baddeleyite-type NbNO
functional: PBEsol
minimum optical phonon frequency ω_min at the Γ point (imaginary modes negative): 154.9 cm-1
direction-averaged optical dielectric constant: 10.67
zero-frequency electronic refractive index (directional average): 3.266